Simulation summary

Compound, Symmetry, System, Functional, Remark, Result
wurtzite aluminium nitride, -, substitutional Ga impurity at the Al site adjacent to a substitutional Zn impurity at the Al site, HSE06, shallow levels aren't counted, most positive stable charge state 1 e; lowest stable net charge -1 e
InAs₄Te₇, "P-3m1, No. 164", -, r2SCAN+rVV10, -, elastic shear modulus 21 GPa; Young's modulus (Y) 52 GPa
tetravanadium heptoxide, "P-1, No. 2", "(001) facet, outermost layer O, subsurface VO", r2SCAN, -, workfunction 4.32 eV
ZrRh2Ag, P4/mmm, -, rev-vdW-DF2, -, lowest optical phonon frequency at Γ (imaginary shown as negative) 118.1 cm-1
NaBaLaBr₆, "P-31c, No. 163", -, r2SCAN+rVV10, -, average volume per atom 37.1 Å³/atom
K₂NaLuF₆, "I4/m, No. 87", -, r2SCAN, -, ρ 4.072 g/cm^3; mean NN distance 2.257 Å; a-axis length 6.025 Å; unit cell dimension c 8.765 Å; mean K-site bond distance (CN = 12) 3.057 Å
Y₃Ag, "Pnma, No. 62", (101) facet, r2SCAN, -, surface formation energy 1.16 J/m2
GeSi₃O₈, "P3₂21, No. 154", -, an optimally tuned hybrid (PBE-based), -, optimally tuned αSR 35.7 %; ⟨r²⟩ − ⟨r⟩² of the Wannier function used for tuning 1.36 Å²
V₄O₅(AsO₄)₂, "P1, No. 1", -, r2SCAN, without LO-TO splitting, highest optical phonon frequency at Γ 896 cm-1
SrEuH2I2, P4mm, -, r2SCAN+rVV10, -, magnetic moment 1.17 Bohr magnetons per atom
Cu5Au, P-62m, -, r2SCAN, -, enthalpy of formation 0.00 eV/atom
KAg₂BiF₈, "P-1, No. 2", -, r2SCAN, -, magnitude of the Ag spin magnetic moment with spin-orbit coupling 0.53 Bohr magnetons
K2MnV2O7, P-421m, -, r2SCAN+U, -, highest phonon frequency ω_max 977 cm-1; highest zone-center longitudinal optical phonon frequency 975 cm-1; centroid of the phonon DOS 346 cm-1; Debye temp. (from avg. phonon frequency) 663 K; maximum phonon gap width Δω_max 232 cm-1; vibrational energy at 0 K 64.3 meV atom⁻¹
LiYUSe₄, "Imma, No. 74", -, r2SCAN+rVV10 shifted to the HSE06 gap, -, index of refraction for a-polarized light (589 nm) 2.40; b-axis refractive index at 589 nm 2.61; refractive index nc at 589 nm 2.46
Al on GaP(001), -, -, r2SCAN, -, interface energy per unit area 0.34 J/m2
Ba₂In₃Ge, "Cm, No. 8", -, r2SCAN, -, "ħω_p (intraband, unscreened) 2.52 eV; minimum principal-axis bare plasma energy ħω_p,min 1.85 eV; position of the lowest plasmon resonance 10.34 eV; solar absorptance at zero transmittance 49 %; fraction of daylight transmitted by a 10-nm-thick film 22 %; width of the hyperbolic frequency range 0.00 eV"